Calculated properties

crystal & space group & method & incompressibility [GPa] \\
\hline
In$_2$Co$_2$Y$_3$La & Cm, monoclinic & PET-OMat-S (machine-learned potential) & 53 \\
AlZr$_2$Mg$_2$ & I4/mmm, tetragonal & PBEsol & 70 \\